Hf$_6$NS [R$\bar{3}$, rhombohedral] was studied in DFT-r2SCAN, where its absorption of a small sphere in water (400 to 700 nm) equals 14 μm²/μm³ and its absorption of a small sphere in water (700 to 1350 nm) equals 4.5 μm²/μm³.

Pr5Ru3Al2 [I213] was studied in DFT-r2SCAN, where its absorption of a small sphere in water (400 to 700 nm) equals 11 μm²/μm³ and its absorption of a small sphere in water (700 to 1350 nm) equals 3.9 μm²/μm³.

Ca$_2$MgNi$_3$Ge$_4$ [P$\bar{4}$m2, tetragonal] was studied in DFT-r2SCAN, where its absorption of a small sphere in water (400 to 700 nm) equals 27 μm²/μm³ and its absorption of a small sphere in water (700 to 1350 nm) equals 6.1 μm²/μm³.

BaMg$_2$Ga$_4$Al [R$\bar{3}$m, rhombohedral] was studied in DFT-r2SCAN, where its absorption of a small sphere in water (400 to 700 nm) equals 9.2 μm²/μm³ and its absorption of a small sphere in water (700 to 1350 nm) equals 2.4 μm²/μm³.

Within r2SCAN+rVV10, Ag$_2$Te$_2$Se$_3$ [P$\bar{1}$, triclinic] is found to have an absorption of a small sphere in water (400 to 700 nm) of 10 μm²/μm³ and an absorption of a small sphere in water (700 to 1350 nm) of 4.1 μm²/μm³.

YAgPb [P-62m] was studied in DFT-r2SCAN, where its absorption of a small sphere in water (400 to 700 nm) equals 11 μm²/μm³ and its absorption of a small sphere in water (700 to 1350 nm) equals 3.8 μm²/μm³.

La$_4$MgAg$_3$ [Pmmm, orthorhombic] was studied in DFT-r2SCAN, where its absorption of a small sphere in water (400 to 700 nm) equals 25 μm²/μm³ and its absorption of a small sphere in water (700 to 1350 nm) equals 6.6 μm²/μm³.

Y2Pd3GaSn4 [P-4m2] was studied in DFT-r2SCAN, where its absorption of a small sphere in water (400 to 700 nm) equals 14 μm²/μm³ and its absorption of a small sphere in water (700 to 1350 nm) equals 5.4 μm²/μm³.

Within DFT-r2SCAN, NbIrAuZn [P4mm, tetragonal] is found to have an absorption of a small sphere in water (400 to 700 nm) of 13 μm²/μm³ and an absorption of a small sphere in water (700 to 1350 nm) of 4.7 μm²/μm³.

Within DFT-r2SCAN, Zr$_2$C (dizirconium carbide) [Pnma, orthorhombic] is found to have an absorption of a small sphere in water (400 to 700 nm) of 16 μm²/μm³ and an absorption of a small sphere in water (700 to 1350 nm) of 8.2 μm²/μm³.

Within r2SCAN+rVV10, Y$_5$GaSe$_5$ [C2/m, monoclinic] is found to have an absorption of a small sphere in water (400 to 700 nm) of 10 μm²/μm³ and an absorption of a small sphere in water (700 to 1350 nm) of 9.1 μm²/μm³.

PdCu$_4$Ag [Cmmm, orthorhombic] was studied in DFT-r2SCAN, where its absorption of a small sphere in water (400 to 700 nm) equals 24 μm²/μm³ and its absorption of a small sphere in water (700 to 1350 nm) equals 3.8 μm²/μm³.

Within DFT-r2SCAN, Ni9PtGe2 [P4/mmm] is found to have an absorption of a small sphere in water (400 to 700 nm) of 16 μm²/μm³ and an absorption of a small sphere in water (700 to 1350 nm) of 3.4 μm²/μm³.

Within DFT-r2SCAN, Sc$_3$InCN [P$\bar{3}$m1, trigonal] is found to have an absorption of a small sphere in water (400 to 700 nm) of 22 μm²/μm³ and an absorption of a small sphere in water (700 to 1350 nm) of 6.9 μm²/μm³.

ZrFe$_4$B [P6/mmm, hexagonal] was studied in DFT-r2SCAN, where its absorption of a small sphere in water (400 to 700 nm) equals 13 μm²/μm³ and its absorption of a small sphere in water (700 to 1350 nm) equals 4.5 μm²/μm³.

MnAl (manganese aluminum) [I4$_1$/amd, tetragonal] was studied in DFT-r2SCAN, where its absorption of a small sphere in water (400 to 700 nm) equals 17 μm²/μm³ and its absorption of a small sphere in water (700 to 1350 nm) equals 5.5 μm²/μm³.

Within DFT-r2SCAN, NiPd$_2$Sn$_4$ [C2/m, monoclinic] is found to have an absorption of a small sphere in water (400 to 700 nm) of 13 μm²/μm³ and an absorption of a small sphere in water (700 to 1350 nm) of 3.9 μm²/μm³.

Within DFT-r2SCAN, BaPdP [P2$_1$3, cubic] is found to have an absorption of a small sphere in water (400 to 700 nm) of 16 μm²/μm³ and an absorption of a small sphere in water (700 to 1350 nm) of 8.2 μm²/μm³.

Fe$_2$Pt [Fd$\bar{3}$m, cubic] was studied in DFT-r2SCAN, where its absorption of a small sphere in water (400 to 700 nm) equals 11 μm²/μm³ and its absorption of a small sphere in water (700 to 1350 nm) equals 5.4 μm²/μm³.

Within DFT-r2SCAN, CaLaCuGe [F$\bar{4}$3m, cubic] is found to have an absorption of a small sphere in water (400 to 700 nm) of 15 μm²/μm³ and an absorption of a small sphere in water (700 to 1350 nm) of 6.3 μm²/μm³.

Within DFT-r2SCAN, Pt2InGe [Pbcm] is found to have an absorption of a small sphere in water (400 to 700 nm) of 17 μm²/μm³ and an absorption of a small sphere in water (700 to 1350 nm) of 6.7 μm²/μm³.

Ta$_2$NbP [Cmcm, orthorhombic] was studied in DFT-r2SCAN, where its absorption of a small sphere in water (400 to 700 nm) equals 12 μm²/μm³ and its absorption of a small sphere in water (700 to 1350 nm) equals 4.6 μm²/μm³.

Na$_4$Pt$_3$ [P6/mmm, hexagonal] was studied in DFT-r2SCAN, where its absorption of a small sphere in water (400 to 700 nm) equals 23 μm²/μm³ and its absorption of a small sphere in water (700 to 1350 nm) equals 9.5 μm²/μm³.

Within r2SCAN+rVV10, La$_4$BiPS$_2$ [P2/m, monoclinic] is found to have an absorption of a small sphere in water (400 to 700 nm) of 11 μm²/μm³ and an absorption of a small sphere in water (700 to 1350 nm) of 16 μm²/μm³.

Ti5NbSn2 [I4/mmm] was studied in DFT-r2SCAN, where its absorption of a small sphere in water (400 to 700 nm) equals 15 μm²/μm³ and its absorption of a small sphere in water (700 to 1350 nm) equals 4.7 μm²/μm³.

Sr$_2$AgGe [P2$_1$/m, monoclinic] was studied in DFT-r2SCAN, where its absorption of a small sphere in water (400 to 700 nm) equals 24 μm²/μm³ and its absorption of a small sphere in water (700 to 1350 nm) equals 5.3 μm²/μm³.

Within DFT-r2SCAN, La$_2$Ni$_3$AlGe$_4$ [P$\bar{4}$m2, tetragonal] is found to have an absorption of a small sphere in water (400 to 700 nm) of 14 μm²/μm³ and an absorption of a small sphere in water (700 to 1350 nm) of 7.2 μm²/μm³.

Ag12GaAl3 [P4/mmm] was studied in DFT-r2SCAN, where its absorption of a small sphere in water (400 to 700 nm) equals 26 μm²/μm³ and its absorption of a small sphere in water (700 to 1350 nm) equals 2.1 μm²/μm³.

Within DFT-r2SCAN, Sc$_3$Mg$_3$CuGe$_2$ [P$\bar{6}$2m, hexagonal] is found to have an absorption of a small sphere in water (400 to 700 nm) of 15 μm²/μm³ and an absorption of a small sphere in water (700 to 1350 nm) of 4.4 μm²/μm³.

Within r2SCAN+rVV10, CsInH [R$\bar{3}$m, rhombohedral] is found to have an absorption of a small sphere in water (400 to 700 nm) of 19 μm²/μm³ and an absorption of a small sphere in water (700 to 1350 nm) of 5.3 μm²/μm³.

Within DFT-r2SCAN, Ti$_3$Pd$_2$In$_2$ [R$\bar{3}$m, rhombohedral] is found to have an absorption of a small sphere in water (400 to 700 nm) of 14 μm²/μm³ and an absorption of a small sphere in water (700 to 1350 nm) of 4.9 μm²/μm³.

Within DFT-r2SCAN, Ti$_8$Mo$_2$Ir [C2/m, monoclinic] is found to have an absorption of a small sphere in water (400 to 700 nm) of 12 μm²/μm³ and an absorption of a small sphere in water (700 to 1350 nm) of 4.4 μm²/μm³.